According to DFT-r2SCAN, Cu3BaO4 in Cmmm has a theoretical density of 5.45 g cm⁻³, a decomposition energy (negative if stable) of 11 meV per atom and an energy of cohesion of 4.44 eV atom⁻¹. According to r²SCAN+rVV10, MoBi31As16S32 in Pm has a theoretical density of 7.16 g cm⁻³, a decomposition energy (negative if stable) of 54 meV per atom, an energy of cohesion of 3.18 eV atom⁻¹ and a Fermi-level density of states of 0.00 per eV per atom.